PET-OMAD-S (machine-learned potential) run on Na₂MgZnAs₂ in #115 finished: cell volume = 127.1 Å³, number of formula units Z = 1
PET-OMat-S (machine-learned potential) run on ScHfCoCu in #216 finished: cell volume (Z = 4) = 258.8 Å³